DFT results

We ran r2SCAN+rVV10 on AgIn2SbTe2 (Cmc2_1, orthorhombic) and found that its isochoric heat capacity (50 K) is 79.8 J/(mol K), its isochoric heat capacity (100 K) is 121.8 J/(mol K), its isochoric heat capacity (200 K) is 141.6 J/(mol K), its isochoric heat capacity (298 K) is 145.8 J/(mol K), its isochoric heat capacity (600 K) is 148.8 J/(mol K) and its isochoric heat capacity (1000 K) is 149.4 J/(mol K). We ran DFT (r2SCAN) on the Ba-Mg-Au compound BaMg9Au3 (C2/m, monoclinic) and found that its energy above hull is 86 meV/atom, its cohesive energy is 2.47 eV/atom, its states at Fermi level is 0.46 per eV per atom, its unenhanced Sommerfeld coefficient is 14.2 mJ/(mol K²), its density is 5.49 g/cm³ and its formation energy with spin-orbit coupling is -0.345 eV/atom. When Li15Ge4 (I-43d) is calculated with DFT (r2SCAN), the energy above hull is 0.0 meV/atom, the cohesive energy is 2.42 eV/atom, the states at Fermi level is 0.33 per eV per atom, the unenhanced Sommerfeld coefficient is 14.6 mJ/(mol K²) and the density is 2.15 g/cm³. We ran DFT (r2SCAN) on ZnGa3ON3 (P1, triclinic) and found that its energy above hull is 82 meV/atom, its cohesive energy is 4.22 eV/atom, its states at Fermi level is 0.005 per eV per atom, its unenhanced Sommerfeld coefficient is 0.096 mJ/(mol K²) and its density is 5.95 g/cm³. When CrB-type PrGa is calculated with DFT (r2SCAN), the energy above hull is 0.0 meV/atom, the states at Fermi level is 0.82 per eV per atom, the unenhanced Sommerfeld coefficient is 3.88 mJ/(mol K²), the density is 6.48 g/cm³ and the net moment without 4f moments is 0.26 μB per formula unit. We ran DFT (r2SCAN) on the Ca-Ag-Ga compound CaAgGa4 (Cmcm, orthorhombic) and found that its energy above hull is 90 meV/atom, its cohesive energy is 2.98 eV/atom, its states at Fermi level is 0.24 per eV per atom, its unenhanced Sommerfeld coefficient is 3.36 mJ/(mol K²) and its density is 6.10 g/cm³. We ran PBEsol+DMFT on the V-W compound VW8 (I4/mmm, tetragonal) and found that its electronic heat capacity coefficient γ is 8.910 mJ/(mol K²). When YPS4 (P-1) is calculated with r2SCAN+rVV10, the vibrational entropy (50 K) is 17.4 J/(mol K), the vibrational entropy (100 K) is 51.6 J/(mol K), the vibrational entropy (200 K) is 114.0 J/(mol K), the vibrational entropy (298 K) is 162.0 J/(mol K), the vibrational entropy (600 K) is 258.0 J/(mol K) and the vibrational entropy (1000 K) is 332.4 J/(mol K). When TiPd3Zn2 (P4/mmm) is calculated with DFT (r2SCAN), the energy above hull is 25 meV/atom, the cohesive energy is 3.92 eV/atom, the states at Fermi level is 0.36 per eV per atom, the unenhanced Sommerfeld coefficient is 5.16 mJ/(mol K²) and the density is 9.55 g/cm³. When ordered PbZr0.5Ti0.5O3 (I4mm, tetragonal) is calculated with harmonic phonons in HSE06 (as a correction to r2SCAN's), the vibrational entropy at 298 K by HSE06 is 133.5 J/(mol K), the harmonic heat capacity at 298 K by HSE06 is 102.0 J/(mol K), the ratio of the lowest phonon gap's upper edge to its lower (1 if there is no gap) by HSE06 is 1.04, the highest phonon at Γ without the LO shift by HSE06 is 824 cm⁻¹, the most imaginary phonon (negative, or 0 if there is none) by HSE06 is 0 cm⁻¹ and the lowest optical phonon at Γ (negative if imaginary) by HSE06 is 18 cm⁻¹. When InRuGa (Cmcm) is calculated with PBEsol+DMFT, the electronic heat capacity coefficient γ is 2.469 mJ/(mol K²). We ran PBEsol+DMFT on the sodium copper tin chloride Na2CuSnCl6 (R3, rhombohedral) (external pressure of 0.5 GPa) and found that its electronic heat capacity coefficient γ is 7.44 mJ/(mol K²). When the magnesium nickel arsenide MgNi5As4 (P4_2mc, tetragonal) is calculated with PET-MAD, harmonic, on a structure that the potential relaxed and DFT didn't, the ratio of the lowest phonon gap's upper edge to its lower (1 if there is no gap) by a learned potential is 1.11, the zero-point energy by a learned potential is 33.0 meV per atom and the vibrational entropy at 298 K by a learned potential is 318 J/(mol K). We ran DFT (r2SCAN) on the yttrium platinum gold silicide Y2Pt3AuSi4 (P-4m2, tetragonal) and found that its energy above hull is 0.0 meV/atom, its cohesive energy is 5.78 eV/atom, its states at Fermi level is 0.35 per eV per atom, its unenhanced Sommerfeld coefficient is 8.3 mJ/(mol K²), its density is 10.2 g/cm³ and its formation energy with spin-orbit coupling is -1.042 eV/atom. When Ba2Au2BiSb (P-6m2) is calculated with r2SCAN+rVV10, the energy above hull is 5 meV/atom, the cohesive energy is 3.89 eV/atom, the states at Fermi level is 0.04 per eV per atom, the unenhanced Sommerfeld coefficient is 0.54 mJ/(mol K²), the density is 8.79 g/cm³ and the formation energy with spin-orbit coupling is -0.974 eV/atom. We ran r2SCAN+rVV10 on the indium tin telluride InSn2Te3 (Immm, orthorhombic) and found that its energy above hull is 27 meV/atom, its cohesive energy is 3.16 eV/atom, its states at Fermi level is 0.37 per eV per atom, its unenhanced Sommerfeld coefficient is 5.28 mJ/(mol K²), its density is 6.57 g/cm³ and its formation energy with spin-orbit coupling is -0.298 eV/atom. When Y3Mg3PtCuAg (P-6, hexagonal) is calculated with DFT (r2SCAN), the energy above hull is 0.0 meV/atom, the cohesive energy is 3.84 eV/atom, the states at Fermi level is 0.79 per eV per atom, the unenhanced Sommerfeld coefficient is 16.83 mJ/(mol K²), the density is 5.90 g/cm³ and the formation energy with spin-orbit coupling is -0.514 eV/atom. We ran PBEsol+DMFT on the calcium rhodium aluminum silicide CaRhAlSi2 (I-4m2, tetragonal) and found that its electronic heat capacity coefficient γ is 3.245 mJ/(mol K²). When ordered Mg0.5Hg0.5SiP2 (I-4, tetragonal) is calculated with PET-OMAD-S (machine-learned potential), the lowest optical phonon at the zone centre (negative if imaginary) is 64.78 cm⁻¹, the mean linear thermal expansion coefficient at 300 K is 4.465 10⁻⁶/K, the mean Grüneisen parameter at 300 K is 0.622, the heat capacity at constant pressure at 300 K is 84.88 J/(mol K) and the entropy at 298.15 K is 104.20 J/(mol K). We ran r2SCAN+rVV10 on ordered Hf0.25Zr0.75S2 (R-3m, rhombohedral) and found that its vibrational entropy (50 K) is 9.6 J/(mol K), its vibrational entropy (100 K) is 26.7 J/(mol K), its vibrational entropy (200 K) is 60.9 J/(mol K), its vibrational entropy (298 K) is 86.4 J/(mol K), its vibrational entropy (600 K) is 135.9 J/(mol K) and its vibrational entropy (1000 K) is 173.7 J/(mol K). When Y3Ru2 (I4/mmm) is calculated with r2SCAN+rVV10, the energy above hull is 0.0 meV/atom, the cohesive energy is 5.60 eV/atom, the states at Fermi level is 0.44 per eV per atom, the unenhanced Sommerfeld coefficient is 5.20 mJ/(mol K²) and the density is 6.93 g/cm³. We ran DFT (r2SCAN) on the Y-Zn-Ga compound Y2Zn12Ga5 (R-3m, rhombohedral) and found that its energy above hull is 79 meV/atom, its cohesive energy is 2.31 eV/atom, its states at Fermi level is 0.23 per eV per atom, its unenhanced Sommerfeld coefficient is 10.5 mJ/(mol K²) and its density is 7.02 g/cm³. When the barium cobalt molybdenum oxide Ba2CoMoO6 (Fm-3m, cubic) is calculated with r2SCAN+U, the isochoric heat capacity (50 K) is 39 J/(mol K), the isochoric heat capacity (100 K) is 98 J/(mol K), the isochoric heat capacity (200 K) is 170 J/(mol K), the isochoric heat capacity (298 K) is 203 J/(mol K), the isochoric heat capacity (600 K) is 235 J/(mol K) and the isochoric heat capacity (1000 K) is 244 J/(mol K). We ran DFT (r2SCAN) on Y2CP (P1) and found that its energy above hull is 74 meV/atom, its cohesive energy is 5.90 eV/atom, its states at Fermi level is 0.19 per eV per atom, its unenhanced Sommerfeld coefficient is 1.76 mJ/(mol K²) and its density is 4.83 g/cm³.